Calculated properties

Crystal	System	Method	Isotropic Eliashberg Tc (r2SCAN, SOC-corrected where applicable) [K]
D8m Mo₅Si₃	spin-orbit: if heavy	isotropic Eliashberg theory in r²SCAN	1.3